NiSb2O4 in #135
functional: r2SCAN
unit cell volume (Z = 4): 420.0 Å³
volume per atom: 15.00 Å³

Cu8NiCo3 in #164
functional: PBEsol
unit cell volume (Z = 1): 131.7 Å³

ReGd2O5 in #85
functional: r2SCAN
unit cell volume (Z = 4): 420.2 Å³
volume per atom: 13.13 Å³

B1 hafnium carbide
functional: PBE
unit cell volume: 100.6 Å³
number of formula units Z: 4
volume per atom: 12.58 Å³

AlGa2Fe6 in #12
functional: PBEsol
unit cell volume (Z = 2): 215.3 Å³

GaLu3SiGe3O14 in #12
functional: PBEsol
unit cell volume (44 atoms): 450.1 Å³

PtPd3Mn2 in #65
functional: r2SCAN
unit cell volume: 178.6 Å³
number of formula units Z: 2

BV2 in P-3m1
functional: PET-OMAD-S (machine-learned potential)
unit cell volume: 33.28 Å³
number of formula units Z: 1

YRu2Si2 in I4/mmm
functional: r2SCAN
unit cell volume (Z = 2): 165.5 Å³

Ni2ZnO4 in #88
functional: r²SCAN+U
unit cell volume (Z = 4): 275.2 Å³

In2YSc3N6 in #12
functional: PET-OMAD-S (machine-learned potential)
unit cell volume: 292.8 Å³
number of atoms in the cell: 24
volume per atom: 12.20 Å³

Pt2ScInTe5 in R-3m
functional: r²SCAN+rVV10
unit cell volume (hexagonal axes, 108 atoms): 2876 Å³

BiLu2O2 in #164
functional: r²SCAN+rVV10
unit cell volume (5 atoms): 90.35 Å³

InHf4MgC2 in #187
functional: PET-OMat-S (machine-learned potential)
unit cell volume: 144.1 Å³
number of formula units Z: 1

CeRb2Br6 in #225
functional: r²SCAN+rVV10
unit cell volume (36 atoms): 1270 Å³

Rh3LuB in #221
functional: r2SCAN
unit cell volume (5 atoms): 71.05 Å³
volume per atom: 14.21 Å³

ZnCsN in #63
functional: r2SCAN
unit cell volume (Z = 4): 362.9 Å³

CuCrNb2 in #225
functional: r²SCAN-L
unit cell volume (16 atoms): 240.4 Å³

FeTiSi2 in #225
functional: PBEsol
unit cell volume (Z = 4): 199.3 Å³

WZrO5 in #15
functional: HSE06
unit cell volume: 494.2 Å³
number of atoms in the cell: 28

ordered Zr0.5Ti0.5Si in #31
functional: PET-OMat-S (machine-learned potential)
unit cell volume (8 atoms): 131.0 Å³

Pb4CdTe5 in #139
functional: HSE06
unit cell volume (20 atoms): 668.5 Å³

Mn3Li3O8 in #166
functional: r2SCAN
unit cell volume (hexagonal axes, Z = 3): 397.7 Å³

TiZrSeS3 in #38
functional: MACE-MPA-0 (machine-learned potential)
unit cell volume (12 atoms): 267.3 Å³
volume per atom: 22.28 Å³